First-principles data

| Compound | Space group | Theory | Result |
|---|---|---|---|
| cubic Li$_{2}$S | - | r²SCAN+rVV10 | conventional cell volume (12 atoms) 182.6 Å³ |
| Pt$_{3}$CoGe$_{2}$Si$_{2}$ | Pm, no. 6 | PBEsol | conventional cell volume (Z = 1) 116.7 Å³; volume per atom 14.59 Å³ |
| Ti$_{4}$SiC$_{3}$ MAX phase | - | PET-OMAD-S (machine-learned potential) | cell volume V 180.7 Å³; number of formula units Z 2 |
| Fe3Co3As | R-3m | PBEsol | cell volume V (hexagonal axes) 1590 Å³; number of formula units Z 18 |